Computed values

When Sn substituting for Fe in L12 Fe3Pt (Pm-3m) (1 in 24) is calculated with DFT-r2SCAN (remark: doubtful: the cells may differ in a second way, such as a distortion that only some of them made, so their differences needn't come from the stated change), the density of states N(E) averaged over approximately E_F ± 0.4 eV is 0.706 states/eV per atom, the near-E_F spin polarization is -68.44 %, the total magnetization of the cell is 70.59 μB and the max. atomic spin moment m_s is 3.252 μB.

We ran BEEF-vdW on a Nb-for-Pb substitution (NbPb) in PbO2 (Pnma, orthorhombic) (12.5% Nb) and found that its density of states N(E) averaged over approximately E_F ± 0.4 eV is 0.090 states/eV per atom.

We ran r2SCAN+rVV10 on a neutral vacancy on the Ti sublattice (VTi) (next to 8 Ti) in InTi3 (Fm-3m, cubic) (32-atom cell) and found that its density of states N(E) averaged over approximately E_F ± 0.4 eV is 0.860 states/eV per atom, its near-E_F spin polarization is -14.04 %, its total magnetization of the cell is 14.39 μB and its max. atomic spin moment m_s is 1.592 μB.

When WCr3B4 (Pc, monoclinic) is calculated with DFT-PBEsol, the density of states N(E) averaged over approximately E_F ± 0.4 eV is 0.577 states/eV per atom and the alloy formation enthalpy from the I41/amd parent compounds CrB and WB is 19.31 meV atom⁻¹.